{"compound": "orthorhombic Ge₂SeS", "space_group": "Pmc2₁", "method": "r2SCAN", "magnetic moment [μB per formula unit]": 0.00}
{"compound": "rhombohedral Fe₇Pt₆", "space_group": "R-3m", "method": "BEEF-vdW", "magnetic moment [μB per formula unit]": 20.92}
{"compound": "La3MnN5", "space_group": "I4/mcm", "method": "r2SCAN", "magnetic moment [μB per formula unit]": 1.00}
{"compound": "cubic Y₆PtNi₁₂Au₄", "space_group": "Im-3m", "method": "PBE", "magnetic moment [μB per formula unit]": 0.00}